Computed values

r2SCAN+U gives K2CeAcO4 [P2/m, No. 10] a DOS effective mass m_d* of the conduction band of 0.65 m_e, an electron effective density of states (Nc) at room temperature of 1.3e+19 per cm³, an E(next same-spin CB) − E(lowest CB) of 0.03 eV, a hole DOS mass m_dh of 30 m_e, a N_V (300 K) of 4.2e+21 per cm³ and a valence-band separation E_v1 − E_v2 within the VBM spin channel of 2.51 eV.